Simulation summary

According to r²SCAN, rhombohedral Zn4Se3S (R3m, #160) has a magnetic moment of 0.00 μB/formula unit.
At the r²SCANh level, monoclinic AlTa2O6 (P21/c, #14) shows a total magnetic moment of 0.00 μB per formula unit.
According to r²SCAN+U, orthorhombic FePdPt2O6 (Cmmm, #65) has a net magnetic moment of 0.00 μB/formula unit.
At the r²SCAN+rVV10 level, PtS2O7 (Pnc2) shows a magnetic moment per formula unit of 0.00 μB.
At the r²SCAN+U level, rhombohedral ZnNiGe2O6 (R3, #146) shows a net magnetic moment per formula unit of 0.00 μB.
According to r²SCAN0, trigonal Be35MoO36 (P3m1, #156) has a magnetic moment per formula unit of 0.00 μB.
According to OFR2, CdI2-type titanium(IV) telluride has a net magnetic moment of 0.00 μB/formula unit.
According to r²SCAN, tetragonal Y4CS3 (I4/mmm, #139) has a total spin moment of 0.00 μB/formula unit.
According to PBE, hexagonal Ta6CoGe2 (P-62m, #189) has a magnetic moment per formula unit of 0.00 μB.
According to r²SCAN+rVV10, orthorhombic CsRbTe2 (Pmc21, #26) has a net moment per formula unit of 0.00 μB.
At the r²SCAN+U+rVV10 level, TlPbMn2SeBr5 (P21/m) shows a magnetic moment of 0.00 μB per formula unit.
According to HSE12s, trigonal W3Cr3C2N4 (P3m1, #156) (remark: another spin order may be lower) has a net magnetic moment of 8.16 μB/formula unit.
According to r²SCANh, Bi2CuO2Br3 (Imm2) has a magnetic moment of 0.00 μB per formula unit.
According to r²SCAN+rVV10, orthorhombic RbCrI3 (Pnma, #62) (remark: the magnetic order is undecided) has a magnetic moment of 4.0 μB per formula unit.
At the PBE level, rhombohedral Y3Co2Ni7 (R-3m, #166) shows a net moment of 3.88 μB/formula unit.
According to optPBE-vdW, RbNiBr3 (P63/mmc) (remark: not the ground state) has a total magnetic moment of 2.0 μB per formula unit.